Simulation summary

ZrSe2 (P-3m1, trigonal), temperature: 300, bands: hse06, carriers: electrons, doping: 19 by perturbation theory (r²SCAN) → ε∞ (AMSET input) 10.7
Ba7Mo4O19 (C2/m, monoclinic) by r²SCAN → G 38 GPa, E 100 GPa